Computed values

Task: estimate the r2SCAN+rVV10 result for Nb1 Ni2 Te2 in Pnma.
Answer: net moment 0.00 μB per formula unit